First-principles data

Co2NiSi6 in I4/mmm by DFT (r2SCAN) -> unit cell volume 226.5 Å³, number of formula units Z 2, volume per atom 12.58 Å³
Ca1 O6 Sr1 Ti2 in I-42m, #121 by r2SCAN+D3(BJ)-ATM -> volume of the unit cell 229.3 Å³, number of formula units Z 2, volume per atom 11.47 Å³